ZnIn2TeSe3 (space group P1), N_Te defect / HSE06 (remark: further charges may be stable) / acceptor ionization energy (-/0) 0.59 eV / (-/0) defect level below the bottom of the conduction band 1.07 eV
ordered Mg0.75Hg0.25Te (space group P-43m), Al_Mg defect / DD-RSH-CAM / (0/+) defect level above the top of the valence band 2.49 eV / donor ionization energy (0/+) 0.03 eV
In2Te3 (indium(III) telluride) (space group I41md), F_Te defect, site multiplicity 8, Wyckoff letter b, coordinates 0, 0.24, 0.23 / r2SCAN+rVV10 with HSE06 band edges / (-/+) defect level above the top of the valence band 0.84 eV / (-/+) defect level below the bottom of the conduction band 1.08 eV
Cu2SiTe3 (space group Cc), Mg_Cu defect, Wyckoff site 4a, x = 0, y = 0.09, z = 0 / HSE06 / (0/+) defect level above the top of the valence band 0.84 eV / donor ionization energy (0/+) 0.03 eV
Be2Ge2AsP3 (space group C2), V_As defect / r2SCAN with HSE06 band edges / (0/+) defect level above the top of the valence band 0.40 eV / donor ionization energy (0/+) 1.08 eV / acceptor ionization energy (-/0) 0.91 eV / (-/0) defect level below the bottom of the conduction band 0.57 eV
SrMg2As2 (space group P-3m1), Se_As defect / r2SCAN+rVV10 with HSE06 band edges (remark: further charges may be stable) / (0/+) defect level above the top of the valence band 1.92 eV / donor ionization energy (0/+) 0.03 eV
Hf2ON2 (space group I4/mmm), Fe on Hf's site / HSE06 / acceptor ionization energy (-/0) 0.86 eV / (-/0) defect level below the bottom of the conduction band 2.17 eV / (2-/-) defect level above the top of the valence band 2.61 eV / (2-/-) defect level below the bottom of the conduction band 0.41 eV
scheelite lutetium niobate (space group I41/a), Mn_Nb defect / r2SCAN with HSE06 band edges (remark: further charges may be stable) / (2-/-) defect level above the top of the valence band 3.15 eV / (2-/-) defect level below the bottom of the conduction band 2.20 eV / (3-/2-) defect level above the top of the valence band 3.36 eV / (3-/2-) defect level below the bottom of the conduction band 1.99 eV
brannerite-type zinc metavanadate, N_O defect, atomic position 4i: 0.31, 0, 0.43 / HSE06 (remark: further charges may be stable) / (2+/3+) defect level above the top of the valence band 1.42 eV / (2+/3+) defect level below the bottom of the conduction band 2.57 eV / (+/2+) defect level above the top of the valence band 1.91 eV / (+/2+) defect level below the bottom of the conduction band 2.08 eV / (-/+) defect level above the top of the valence band 2.19 eV / (-/+) defect level below the bottom of the conduction band 1.79 eV
zinc-blende indium phosphide, S_P-V_In complex / r2SCAN (remark: S_P–v_In(+4) can rearrange into a lower defect; the host may rearrange around S_P–v_In(+4); S_P–v_In(+1) can rearrange into a lower defect; S_P–v_In can rearrange into a lower defect; at or just beyond a band edge in HSE06) / (+/4+) defect level above the top of the valence band -0.45 eV
Ag2Ti4O9 (space group C2/m), Ag on Ti's site, site 4i at 0.3 0 0.61 / r2SCAN with HSE06 band edges (remark: further charges may be stable) / (3-/2-) defect level above the top of the valence band 1.12 eV / (3-/2-) defect level below the bottom of the conduction band 2.05 eV
zinc-blende AlAs (space group F-43m), O on As's site next to Te on As's site / HSE06 (remark: the host may rearrange around O_As–Te_As(0)) / (0/2+) defect level above the top of the valence band 0.90 eV / (0/2+) defect level below the bottom of the conduction band 1.19 eV
boron trioxide-II, V_B defect / HSE06 / (+/2+) defect level above the top of the valence band 0.54 eV / (+/2+) defect level below the bottom of the conduction band 10.10 eV / (0/+) defect level above the top of the valence band 1.50 eV / donor ionization energy (0/+) 9.14 eV / (2-/0) defect level above the top of the valence band 2.36 eV / (2-/0) defect level below the bottom of the conduction band 8.27 eV
RbLaW2O8 (space group C2/m), Nb on W's site, site 4h at 0 0.34 0.5 / r2SCAN with HSE06 band edges / acceptor ionization energy (-/0) 1.23 eV / (-/0) defect level below the bottom of the conduction band 3.97 eV
hexagonal lanthana (space group P-3m1), C_O defect, Wyckoff site 1a, x = 0, y = 0, z = 0 / HSE06 (remark: further charges may be stable) / (2-/-) defect level above the top of the valence band 3.65 eV / (2-/-) defect level below the bottom of the conduction band 1.64 eV
DyPS4 (space group I41/acd), F on S's site, site 32g at 0.09 0.11 0.0 / r2SCAN with HSE06 band edges (remark: 4f levels left out) / (-/+) defect level above the top of the valence band 1.70 eV / (-/+) defect level below the bottom of the conduction band 1.51 eV